First-principles data

Calculations on tetragonal GeSb2S4 in I-4m2, no. 119 with MACE-MPA-0 (machine-learned potential) yield a unit cell volume of 328.1 Å³ and a number of formula units Z of 2.

Calculations on simple cubic Bi with SevenNet-l3i5 (machine-learned potential) yield a unit cell volume of 35.18 Å³, a number of atoms in the cell of 1 and a volume per atom of 35.18 Å³.

Calculations on tetragonal ScSn2TaO6 in P4/mmm, no. 123 with DFT-r2SCAN yield a unit cell volume (10 atoms) of 133.1 Å³.

Calculations on Rh4AuMg3 in I41/amd with DFT-PBEsol yield a unit cell volume of 472.2 Å³ and a number of formula units Z of 4.

With DFT-r2SCAN, we obtain for monoclinic ScZr8In in P21/m, no. 11 a unit cell volume of 463.8 Å³ and a number of formula units Z of 2.

Calculations on cubic ordered CdTe0.75S0.25 in P-43m, no. 215 with Stillinger-Weber (force field) yield a unit cell volume (8 atoms) of 252.1 Å³.

With rigid-ion Morse (force field), we obtain for orthorhombic TiGeO4 in Pmn21, no. 31 a unit cell volume (12 atoms) of 119.1 Å³ and a volume per atom of 9.922 Å³.

Calculations on tetragonal MgMn2Ga2Si in P4mm, no. 99 with r2SCAN+rVV10 yield a unit cell volume of 95.10 Å³ and a number of formula units Z of 1.

With PET-OMAD-S (machine-learned potential), we obtain for monoclinic Ta3Zr2Fe2 in C2/m, no. 12 a unit cell volume (Z = 2) of 237.5 Å³.

With DFT (LDA), we obtain for monoclinic Al2GaB2P5 in Cm, no. 8 a unit cell volume of 321.7 Å³, a number of formula units Z of 2 and a volume per atom of 16.08 Å³.

Calculations on monoclinic InGaAl4P2Sb4 in Cm, no. 8 with PET-OMat-S (machine-learned potential) yield a unit cell volume (Z = 2) of 664.2 Å³.

Calculations on tetragonal FeRh4 in I4/mmm, no. 139 with DFT-PBEsol (remark: not the ground state) yield a unit cell volume of 130.7 Å³, a number of atoms in the cell of 10 and a volume per atom of 13.07 Å³.